We ran r²SCAN on Ag₆Ti₂Li₇ in I4/mmm, #139 and found that its total magnetic moment per formula unit is 0.00 Bohr magnetons. We ran r²SCAN on K₂Ge₄Se₉ in P1, #1 and found that its net magnetic moment is 0.00 μB per formula unit. When Zn₃Au₄Cu₄Pt₂₀Ni₁₁ in C2/m, #12 is calculated with r²SCAN (remark: the magnetic order is undecided), the total spin moment is 15.83 μB/formula unit. We ran PBE on Rh₅Sr₂B₄ in Fmmm, #69 and found that its magnetic moment per formula unit is 0.00 μB. When caesium hexafluorozirconate (Cs₂ZrF₆) in P6₃mc, #186 is calculated with r²SCAN, the magnetic moment is 0.00 μB per formula unit. We ran PBEsol on AlCoIrTi in F4̄3m, #216 (remark: other calculations of this phase find no net moment) and found that its net moment is 1.00 μB/formula unit. When double perovskite OsInSr₂O₆ is calculated with r²SCAN, the net magnetic moment is 0.00 μB per formula unit. When Na2NiN in P-3m1 is calculated with r²SCAN, the total magnetic moment is 0.00 μB/formula unit.